When hexagonal Mo₅P₆ (P6̄2m) is calculated with DFT (r2SCAN), the unit-cell volume (11 atoms) is 169.5 Å³ and the volume per atom is 15.41 Å³.
We ran PET-OMat-S (machine-learned potential) on tetragonal Ga₂CdZr (P4/mmm) and found that its conventional cell volume (4 atoms) is 74.92 Å³.
We ran r2SCAN+D4 on monoclinic SbSe₂I₇ (P2₁/m) and found that its cell volume (Z = 2) is 789.4 Å³ and its volume per atom is 39.47 Å³.
When Sr3CuMnO6 (C2/c) is calculated with r2SCAN+U, the unit-cell volume is 580.8 Å³ and the number of atoms in the cell is 44.
When trigonal Mn₂ZnCd₃Lu₃Tl₃LiKS₁₃ (P3m1) is calculated with DFT (r2SCAN), the volume of the unit cell is 643.1 Å³, the number of atoms in the cell is 27 and the volume per atom is 23.82 Å³.
When monoclinic RuTc₂P₄ (C2/m) is calculated with DFT (r2SCAN), the conventional cell volume (14 atoms) is 198.0 Å³.
When rhombohedral ZnCr₂C (R3̄m) is calculated with DFT (r2SCAN), the unit cell volume (hexagonal axes) is 131.9 Å³, the number of formula units Z is 3 and the volume per atom is 10.99 Å³.
We ran r2SCAN+rVV10 on tetragonal BiSr₄NTe (I4mm) and found that its cell volume V (14 atoms) is 439.3 Å³.